Computed values

formula	space group	functional	result
Fe6InGe	P4/mmm	GAM	atomic volume 13.5 Å3/atom
Sn2AsI	R-3m	r2SCAN+rVV10+SOC	density of states N(E) averaged over approximately E_F ± 0.2 eV 0.101 states/eV per atom
Ca2Ni4ZnGa3	P-4m2	DFT (r2SCAN)	electric field gradient V_zz at Ca 0.70 ×10²¹ V/m²; quadrupole asymmetry parameter for calcium 0.29; magnitude of the Ca quadrupole coupling constant 0.686 MHz; highest pure quadrupole resonance frequency of calcium 0.146 MHz; electric field gradient V_zz at Zn 1.73 ×10²¹ V/m²; quadrupole asymmetry parameter for zinc 0.00
Y2PdZn4Ga3	P-4m2	DFT (r2SCAN)	formation energy from the elements -0.54 eV per atom